DFT results

D03-ordered triiron aluminide, +3.6% equibiaxial strain in (111)
functional: r2SCAN
density of states within about 0.2 eV of the Fermi level: 0.720 states/eV per atom
mean Fermi velocity: 3.524 10⁵ m/s
spin polarisation near the Fermi level: -53.92 %
largest spin moment on one atom: 2.727 μB
energy relative to the unstrained cell: 25.03 meV/atom
mean in-plane stress, positive in tension: 9.836 GPa
measured: unstrained Fe3Al (Fm-3m): ordered moment 2.2 μB (for Fe, Fe_I site with eight Fe neighbours, ordered compound)

NiSbTe (P3m1, #156)
functional: r²SCAN+rVV10
density of states within about 0.2 eV of the Fermi level: 0.363 states/eV per atom
mean Fermi velocity: 8.207 10⁵ m/s